Computed values

compound	space group	functional	result	experiment
NaSrYH₆	P3	r2SCAN	computed minimum vertical gap between the valence and conduction bands 4.13 eV	-
aeschynite-type calcium metatantalate	-	r2SCANh	computed minimum vertical gap between the valence and conduction bands 4.95 eV; computed fundamental gap including spin–orbit effects 4.93 eV; volumetric mass density 7.44 g/cm^3; decomposition energy ΔEd (compound minus competing phases) -28 meV per atom	CaTa2O6 (phase not stated): band gap 4.0 eV
LiAgCdSnSe4	I-4	HSE06	computed minimum vertical gap between the valence and conduction bands 1.67 eV	-
KCmW₂O₈	C2/c	HSE06	computed minimum vertical gap between the valence and conduction bands 4.97 eV; computed fundamental gap including spin–orbit effects 4.24 eV	-
CsHS₂O₆F₂	C2/c	HSE06	computed minimum vertical gap between the valence and conduction bands 7.82 eV; computed fundamental gap including spin–orbit effects 7.81 eV	-
NaCo₂FeF₈	Cmmm	HSE06	computed minimum vertical gap between the valence and conduction bands 2.90 eV	-
MnGe₂O₆	P4₂/mnm	HSE06	computed minimum vertical gap between the valence and conduction bands 2.79 eV	-
scheelite-type lanthanum arsenate	-	HSE06	computed minimum vertical gap between the valence and conduction bands 6.35 eV; volumetric mass density 5.79 g/cm^3; decomposition energy ΔEd (compound minus competing phases) 9 meV per atom	-